Calculated properties

Mn2Pd8Zn (space group C2/m) | r2SCAN meta-GGA | mean Mn Bader volume: 10.9 Å³ | mean Pd Bader volume: 16.1 Å³ | mean Zn Bader volume: 11.4 Å³
Mn3N2 (space group R-3c) | GGA-PBEsol | formation enthalpy: -0.41 eV atom⁻¹ [experiment: Mn3N2 (η, I4/mmm): formation enthalpy -191.6 kJ/mol (298 K)]